Calculated properties

Calculations on interstitial Cl in SrHgCd2 (Cmcm) with DFT (r2SCAN) yield a single-atom chlorine binding energy in the host of 1.73 eV, a ΔV on adding one Cl atom of 32.9 Å^3 and a net spin moment change of the simulation cell after inserting one chlorine atom of 0.00 μ_B.